{"compound": "CoRhIr2", "space_group": "I-4m2, no. 119", "method": "r²SCAN", "electron occupation of the 3d subshell per cobalt atom": 7.6, "band center ε_3d − EF of occupied Co states [eV]": -2.78, "electron occupation of the 4d subshell per rhodium atom": 8.2, "band center ε_4d − EF of occupied Rh states [eV]": -3.31, "electron occupation of the 5d subshell per iridium atom": 7.9, "band center ε_5d − EF of occupied Ir states [eV]": -3.64}
{"compound": "Rb2GaSb2", "space_group": "Pnma, no. 62", "method": "r²SCAN+rVV10", "electron effective mass [mₑ]": 0.84}
{"compound": "AlBAs2", "space_group": "P-4m2", "system": "C substituting for B, 1 in 8", "method": "LDA", "theoretical gap between the highest occupied and lowest unoccupied levels [eV]": 0.000}
{"compound": "In2SiO5", "space_group": "Pnnm, no. 58", "method": "r²SCAN", "root mean square displacement (RMSD) of O along the crystallographic a axis at 298 K [Å]": 0.091, "RMS atomic displacement (O, b axis, 298 K) [Å]": 0.083, "298 K rms displacement ⟨u_c²⟩^(1/2) of oxygen atoms [Å]": 0.090}
{"compound": "HfMn3P2", "space_group": "I4mm, no. 107", "system": "at the lattice parameters of HfTi3P2", "method": "HSE06", "net spin moment [μB per atom]": 1.93}
{"compound": "SrAu2SnSe4", "space_group": "I222, no. 23", "system": "interstitial hydrogen atom", "method": "r²SCAN+rVV10 with HSE06 band edges", "charge-state transition level (+/−) referenced to the VBM [eV]": 0.36, "charge-state transition level (+/−) under the CBM [eV]": 0.95}
{"compound": "Mn4SnSe8", "space_group": "R-3m, no. 166", "system": "AFM, alternating (10-10) planes", "method": "LDA", "electronic density of states near the Fermi level (within about 0.4 eV) [states/eV per atom]": 0.557, "near-EF spin polarization [%]": 4.60, "largest local magnetic moment (spin contribution) [μ_B]": 3.547}
{"compound": "columbite-type MgV2O6", "space_group": "Pbcn", "system": "V vacancy", "method": "r²SCAN with HSE06 band edges", "zero-phonon line (ZPL) for hole capture at q = -1 [eV]": 2.09}
{"compound": "BaCu2S2", "space_group": "I4_1/amd, no. 141", "expt.": "BaCu2S2 (phase not stated): band gap 2.3 eV", "method": "r²SCAN", "theoretical bandgap energy [eV]": 1.79}
{"compound": "Rb2LiNp2S6", "space_group": "C2/m, no. 12", "method": "r²SCAN+rVV10", "first-neighbor distance r(Np–S) [Å]": 2.63, "first-neighbor distance r(Li–S) [Å]": 2.77, "first-neighbor distance r(Rb–S) [Å]": 3.30}
{"compound": "AcGe2", "space_group": "P4332", "method": "r²SCAN", "ΔHf [eV atom⁻¹]": -0.47}
{"compound": "BiGaS3", "space_group": "Ama2, no. 40", "system": "(010) facet", "method": "r²SCAN+rVV10", "surface energy per unit area [J m⁻²]": 0.11}
{"compound": "Sc2Mg3Zr", "space_group": "P4/mmm, no. 123", "method": "r²SCAN", "partial DOS of Sc 3d states at EF per eV and Sc atom": 1.19, "partial DOS of Zr 4d states at EF per eV and Zr atom": 1.09}
{"compound": "GeSe monolayer in contact with Pt3Sn(111)", "method": "r²SCAN+rVV10", "remark": "the sheet didn't stay whole", "ideal work of separation (unrelaxed) [J m⁻²]": 1.924, "interfacial spacing [Å]": 2.588, "contact work function [eV]": 5.245, "change in vacuum level upon adsorption of the 2D material [eV]": -0.464}
{"compound": "K4NiPdS4", "space_group": "C2/m, no. 12", "system": "biaxial ε∥ = -1.2%, (001) plane", "method": "optB88-vdW", "theoretical smallest direct gap [eV]": 0.830}
{"compound": "Zr4O", "space_group": "Cmce, no. 64", "method": "r²SCAN", "partial DOS of Zr 4d states at EF per eV and Zr atom": 0.65, "partial DOS of O 2p states at EF per eV and O atom": 0.029}
{"compound": "ZnSn2Se4", "space_group": "C2", "method": "r²SCAN+rVV10", "stiffness matrix element C11 [GPa]": 50.6, "stiffness matrix element C12 [GPa]": 22.9, "stiffness matrix element C13 [GPa]": 17.5, "stiffness matrix element C22 [GPa]": 28.9, "stiffness matrix element C23 [GPa]": 26.1, "stiffness matrix element C33 [GPa]": 95.2}
{"compound": "BaPdS2(110)/CuInTe2(103) interface", "method": "r²SCAN+rVV10 with HSE06 band edges", "valence-band edge of BaPdS2 above that of CuInTe2 [eV]": -0.60, "conduction-band edge of BaPdS2 above that of CuInTe2 [eV]": -0.23}
{"compound": "V2PdAuS4", "space_group": "P-3m1", "method": "LDA (VWN)", "electronic density of states near the Fermi level (within about 0.2 eV) [states/eV per atom]": 0.438}
{"compound": "melt-quenched amorphous Si0.66Al0.34O1.644N0.124", "method": "a learned potential", "density ρ [g/cm^3]": 2.445, "number density [atoms/nm³]": 73.114, "average cation coordination number": 4.074}
{"compound": "HfTa2", "space_group": "P-62m, no. 189", "method": "LDA (VWN)", "theoretical bandgap energy [eV]": 0.00}
{"compound": "Mn3Ni", "space_group": "I4/mmm, no. 139", "method": "r²SCAN", "magnetic moment on the nickel atom [μ_B]": 0.83}
{"compound": "Bi3O2(PO4)2", "space_group": "P-1", "method": "r²SCAN", "mean Bader charge on bismuth atoms [e]": 2.15, "mean Bader charge on phosphorus atoms [e]": 3.87, "mean Bader charge on oxygen atoms [e]": -1.42}
{"compound": "GeS(100)/BaMg2As2(10-11) interface", "method": "r²SCAN+rVV10 with HSE06 band edges", "valence-band edge of GeS above that of BaMg2As2 [eV]": -0.42, "conduction-band edge of GeS above that of BaMg2As2 [eV]": -0.31}